Computed values

Task: estimate the PET-OMat-S (machine-learned potential) result for hexagonal AlB3N4 (P63mc, no. 186).
Answer: unit cell volume (Z = 2) 113.3 Å³

Q: What does PET-MAD-S 1.6+D3(BJ) (machine-learned potential) give for monoclinic In3GaSe4 (indium gallium selenide) (Pm, no. 6)?
A: The conventional cell volume is 223.5 Å³ and the number of formula units Z is 1.

Task: estimate the r²SCAN+D3(BJ) result for 15R-ZnS.
Answer: cell volume (hexagonal axes) 578.2 Å³, number of atoms in the cell 30 and volume per atom 19.27 Å³

Task: estimate the SevenNet-l3i5 (machine-learned potential) result for hexagonal Mg2Bi intermetallic (P-6m2, no. 187) (remark: doubtful: it relaxed to a cell whose proportions differ from the given one's by over 8%).
Answer: unit cell volume 79.50 Å³ and number of formula units Z 1

Q: What does DFT (PBEsol) give for monoclinic Al3InP2As2 (Cm, no. 8)?
A: The unit-cell volume is 365.0 Å³ and the number of atoms in the cell is 16.

Q: What does DFT-LDA give for BaCa2P2 (P-3m1)?
A: The volume of the conventional unit cell is 144.5 Å³ and the number of formula units Z is 1.

Task: estimate the SCAN+rVV10 result for tetragonal TaRh2Al intermetallic (P4/mmm, no. 123).
Answer: unit cell volume 56.32 Å³, number of formula units Z 1 and volume per atom 14.08 Å³

Task: estimate the rVV10+SOC result for RaMgPH (P3m1).
Answer: unit-cell volume (Z = 1) 92.12 Å³

Task: estimate the r2SCAN meta-GGA result for BeCrF3 (Pm-3m).
Answer: conventional cell volume (5 atoms) 46.55 Å³

Task: estimate the r2SCAN meta-GGA result for tetragonal AgTiCo6C2 (silver titanium cobalt carbide) (P4/mmm, no. 123) (remark: doubtful).
Answer: volume of the unit cell 108.5 Å³ and number of formula units Z 1

Q: What does r²SCANh give for monoclinic Sc2WO6 (scandium tungsten oxide) (P2/c, no. 13)?
A: The unit-cell volume (Z = 4) is 389.2 Å³.

Task: estimate the DFT (PBEsol) result for monoclinic BiBaO3 (C2/m, no. 12).
Answer: unit cell volume 328.3 Å³ and number of atoms in the cell 20

Task: estimate the r2SCAN meta-GGA result for SrCa6Pd3O12 (P1).
Answer: unit-cell volume 283.4 Å³ and number of formula units Z 1

Task: estimate the r²SCAN+rVV10 result for rhombohedral Tl4Pu3TiS8 (thallium plutonium titanium sulfide) (R-3m, no. 166).
Answer: cell volume V (hexagonal axes, Z = 3) 1219 Å³

Task: estimate the r2SCAN meta-GGA result for orthorhombic P3N5 (Pna21, no. 33).
Answer: cell volume V (32 atoms) 368.3 Å³

Q: What does r²SCANh give for rhombohedral TaTi2P6TeO24 (R3, no. 146)?
A: The cell volume (hexagonal axes) is 2734 Å³ and the number of atoms in the cell is 204.

Q: What does r²SCANh give for monoclinic PbS2O7 (C2, no. 5)?
A: The unit-cell volume is 321.6 Å³, the number of formula units Z is 2 and the volume per atom is 16.08 Å³.

Q: What does r2SCAN meta-GGA give for monoclinic AlCaSrSbO6 (Pc, no. 7)?
A: The unit cell volume (20 atoms) is 228.2 Å³.

Q: What does PET-OMat-S (machine-learned potential) give for orthorhombic Co3Al2B2 (cobalt aluminum boride) (Cmmm, no. 65)?
A: The conventional cell volume (14 atoms) is 137.5 Å³.

Task: estimate the r2SCAN meta-GGA result for Mn2Fe3GaS8 (R-3m) (remark: doubtful: the cell isn't fully relaxed).
Answer: conventional cell volume (hexagonal axes) 728.5 Å³, number of atoms in the cell 42 and volume per atom 17.34 Å³

Task: estimate the HSE06 hybrid DFT result for anti-B-sesquioxide-type Mg3N2 (C2/m).
Answer: volume of the unit cell 343.7 Å³, number of atoms in the cell 30 and volume per atom 11.46 Å³

Task: estimate the DFT (PBEsol) result for monoclinic Al5P4Sb (C2/m, no. 12).
Answer: cell volume V 347.9 Å³, number of atoms in the cell 20 and volume per atom 17.39 Å³

Task: estimate the r²SCAN+rVV10 result for monoclinic In5I5Br (C2/m, no. 12).
Answer: cell volume (22 atoms) 860.4 Å³

Q: What does MACE-MPA-0 (machine-learned potential) give for orthorhombic TaMo2 intermetallic (Fmmm, no. 69)?
A: The conventional cell volume is 197.9 Å³, the number of atoms in the cell is 12 and the volume per atom is 16.49 Å³.

Q: What does HSE06 hybrid DFT give for nine-layer rhombohedral RuBaO3?
A: The unit cell volume (hexagonal axes) is 609.2 Å³, the number of formula units Z is 9 and the volume per atom is 13.54 Å³.

Q: What does DFT (PBEsol) give for rhombohedral RaMoF6 (radium molybdenum fluoride) (R-3m, no. 166)?
A: The cell volume (hexagonal axes, 24 atoms) is 371.4 Å³.

Q: What does SevenNet-l3i5 (machine-learned potential) give for rhombohedral KRb2BiF6 (potassium rubidium bismuth fluoride) (R3, no. 146)?
A: The unit-cell volume (hexagonal axes, 30 atoms) is 679.3 Å³.

Q: What does r2SCAN meta-GGA give for Li2GeV2SiO10 (Pm)?
A: The unit-cell volume (16 atoms) is 186.1 Å³ and the volume per atom is 11.63 Å³.

Q: What does r2SCAN meta-GGA give for La3RhPt (P21/m)?
A: The conventional cell volume is 294.4 Å³ and the number of formula units Z is 2.

Task: estimate the DFT (PBEsol) result for Ti2CN (P4/mmm).
Answer: unit cell volume 38.32 Å³ and number of formula units Z 1

Task: estimate the PBE+D3(BJ) result for rhombohedral LuRbAsI (R3m, no. 160).
Answer: unit cell volume (hexagonal axes) 398.6 Å³ and number of atoms in the cell 12

Q: What does DFT (PBE) give for rhombohedral Na2ClI (R-3m, no. 166)?
A: The unit cell volume (hexagonal axes) is 345.1 Å³ and the number of atoms in the cell is 12.